Computed values

Crystal  Space group  Theory  Result
YScTa2Ga4As4  C222  PBE  unit cell volume (Z = 2) 432.0 Å³; volume per atom 18.00 Å³
HfZrN2  P-6m2  PET-OMAD-S (machine-learned potential)  conventional cell volume (4 atoms) 46.13 Å³; volume per atom 11.53 Å³